DFT-LDA predicts that cubic SrTiO3 in Pm-3m has a cell volume V of 57.58 Å³ and a number of atoms in the cell of 5.

DFT (PBEsol) gives ZnNi₂Mo in No. 123 a cell volume V (Z = 1) of 48.39 Å³.

r²SCAN0 gives PtSi₂₃O₄₈ in No. 65 a cell volume V of 1116 Å³ and a number of formula units Z of 2.

r2SCAN meta-GGA gives TaMgN₂ in No. 141 a cell volume V (Z = 4) of 162.6 Å³.

DFT (PBEsol) gives W₅Ta₄ in No. 164 a cell volume V (9 atoms) of 147.6 Å³.

GFN1-xTB (tight binding) predicts that In4As3N in P-43m has a cell volume V of 196.9 Å³ and a number of atoms in the cell of 8.

r2SCAN meta-GGA gives InMn₂Y₆ in No. 71 a cell volume V (Z = 4) of 995.0 Å³ and a volume per atom of 27.64 Å³.

r2SCAN meta-GGA predicts that CoAg₃ in No. 139 (remark: not the ground state) has a cell volume V of 127.9 Å³ and a number of formula units Z of 2.

r2SCAN meta-GGA predicts that CdZn2GeAs2S2 in I-4m2 has a cell volume V (Z = 8) of 1432 Å³.

PBE0 gives InBa₃S₄Cl in No. 140 a cell volume V of 1020 Å³ and a number of formula units Z of 4.

vdW-DF3-opt2 gives CaSr₃BaO₅ in No. 8 a cell volume V (20 atoms) of 345.8 Å³ and a volume per atom of 17.29 Å³.

r²SCAN+rVV10 predicts that C2As2Te3 in Pnma has a cell volume V of 825.9 Å³, a number of formula units Z of 4 and a volume per atom of 29.50 Å³.

revTPSS predicts that ZrCuSiAs in P4/nmm has a cell volume V of 126.1 Å³ and a number of formula units Z of 2.

HSE06 hybrid DFT gives Ga₃CuMg₂ in No. 25 a cell volume V (Z = 1) of 105.3 Å³.

r2SCAN meta-GGA gives Sn₂Cr₁₄Ni₈Be₇O₄₀ in No. 6 a cell volume V of 690.1 Å³ and a number of formula units Z of 1.

DFT (PBEsol) predicts that Zr₂Mg₄SiGeN₈ in No. 1 has a cell volume V of 203.1 Å³ and a number of atoms in the cell of 16.

DFT (PBEsol) predicts that BaNi2P2O8 in R-3 has a cell volume V (hexagonal axes) of 461.4 Å³ and a number of formula units Z of 3.

r2SCAN meta-GGA predicts that Tb2NiAl6 in I4/mmm has a cell volume V (Z = 2) of 346.5 Å³.

GFN1-xTB (tight binding) predicts that BiSe in Fm-3m has a cell volume V of 209.6 Å³ and a number of atoms in the cell of 8.

r²SCAN+U gives Ni₁₁O₁₂ in No. 164 a cell volume V of 216.0 Å³, a number of formula units Z of 1 and a volume per atom of 9.390 Å³.

HSEsol predicts that Al₅Ir₄W in No. 123 has a cell volume V (10 atoms) of 134.2 Å³.

MACE-MPA-0+D3(BJ) (machine-learned potential) predicts that Zn₂GeSiAs₄ in No. 82 has a cell volume V (16 atoms) of 352.5 Å³.

vdW-DF2 predicts that Sc5PdSi4 in P4/mmm has a cell volume V (Z = 1) of 190.8 Å³ and a volume per atom of 19.08 Å³.

r2SCAN meta-GGA predicts that YZrNi2Si2 in P-6m2 has a cell volume V of 99.00 Å³, a number of atoms in the cell of 6 and a volume per atom of 16.50 Å³.